{"formula": "ZrFe2In", "sg": "P4/mmm, tetragonal", "xc": "LDA (VWN)", "electronic DOS in a window of about ±0.2 eV centered on the Fermi energy [states/eV per atom]": 1.145, "avg. Fermi velocity vF [10⁵ m/s]": 1.693, "spin polarisation of the electronic states near the Fermi level [%]": -75.36, "maximum spin magnetic moment on a single atom [μ_B]": 0.579}
{"formula": "Ta2IrAl5", "sg": "C2/m, monoclinic", "xc": "HSE03", "electronic DOS in a window of about ±0.2 eV centered on the Fermi energy [states/eV per atom]": 0.435}
{"formula": "TiOsFeAl", "sg": "F-43m", "case": "+3.6% biaxial strain in the (001) plane", "xc": "r²SCAN", "remark": "doubtful: the cells may be in different spin or electronic states, so their differences needn't come from the stated change", "electronic DOS in a window of about ±0.2 eV centered on the Fermi energy [states/eV per atom]": 0.905, "maximum spin magnetic moment on a single atom [μ_B]": 2.234, "average in-plane stress (tensile positive) [GPa]": 4.429}
{"formula": "Ba2IrO6", "sg": "Fm-3m, cubic", "case": "(111) surface plane, t_film = 14.0 Å", "xc": "HSE", "electronic DOS in a window of about ±0.2 eV centered on the Fermi energy [states/eV per atom]": 0.453}
{"formula": "Sc2CuAuC", "sg": "P4/mmm, tetragonal", "case": "pressure: 4 GPa", "xc": "r²SCAN", "electronic DOS in a window of about ±0.2 eV centered on the Fermi energy [states/eV per atom]": 0.491}
{"formula": "Nb3Mo3PbGe", "sg": "R3", "xc": "r2SCAN+rVV10", "electronic DOS in a window of about ±0.2 eV centered on the Fermi energy [states/eV per atom]": 0.417}
{"formula": "ScHf3C2S2", "sg": "P3m1", "xc": "LDA", "electronic DOS in a window of about ±0.2 eV centered on the Fermi energy [states/eV per atom]": 0.342}
{"formula": "Rh3PtAl4", "sg": "Pmmm", "xc": "N12", "electronic DOS in a window of about ±0.2 eV centered on the Fermi energy [states/eV per atom]": 0.269}
{"formula": "MoPt3Al2", "sg": "P4/mmm, tetragonal", "xc": "HSE", "electronic DOS in a window of about ±0.2 eV centered on the Fermi energy [states/eV per atom]": 0.365, "Voigt–Reuss–Hill shear modulus [GPa]": 97.28, "Hill Young's modulus EH [GPa]": 256.9, "elastic stiffness coefficient c11 [GPa]": 440.4, "elastic stiffness coefficient c12 [GPa]": 82.31, "elastic stiffness coefficient c13 [GPa]": 193.7}
{"formula": "Ti2Ru3Al", "sg": "P4/mmm, tetragonal", "case": "ε_biax = +3.6% in the (001) plane, all other strains zero", "xc": "r²SCAN", "remark": "doubtful", "electronic DOS in a window of about ±0.2 eV centered on the Fermi energy [states/eV per atom]": 0.479}
{"formula": "Y3Cu2Zn4", "case": "slab model of the (001) surface, ~8 Å thick, indexed on the ordered crystal's axes", "xc": "HSE", "electronic DOS in a window of about ±0.2 eV centered on the Fermi energy [states/eV per atom]": 0.763}
{"formula": "Zr4Cu3", "sg": "I4/mmm, tetragonal", "case": "(100) surface plane, t_film = 8.0 Å", "xc": "r²SCAN", "electronic DOS in a window of about ±0.2 eV centered on the Fermi energy [states/eV per atom]": 0.908}
{"formula": "TiPt2S2Se4", "sg": "P3m1, trigonal", "xc": "r2SCAN+D3(BJ)", "electronic DOS in a window of about ±0.2 eV centered on the Fermi energy [states/eV per atom]": 0.211}
{"formula": "Cd3Pt4Li", "sg": "I4/mmm, tetragonal", "xc": "GGA-PBEsol", "electronic DOS in a window of about ±0.2 eV centered on the Fermi energy [states/eV per atom]": 0.306, "Voigt–Reuss–Hill shear modulus [GPa]": 56.67, "Hill Young's modulus EH [GPa]": 151.6, "elastic stiffness coefficient c11 [GPa]": 207.8, "elastic stiffness coefficient c12 [GPa]": 130.8, "elastic stiffness coefficient c13 [GPa]": 132.0}
{"formula": "HfSbSe4", "sg": "C2/m, monoclinic", "case": "nanosheet, 1 ML", "xc": "r²SCAN", "electronic DOS in a window of about ±0.2 eV centered on the Fermi energy [states/eV per atom]": 0.341}
{"formula": "NiCu5", "sg": "P-3m1, trigonal", "xc": "r²SCAN", "electronic DOS in a window of about ±0.2 eV centered on the Fermi energy [states/eV per atom]": 0.400, "spin polarisation of the electronic states near the Fermi level [%]": -17.80, "maximum spin magnetic moment on a single atom [μ_B]": 0.378}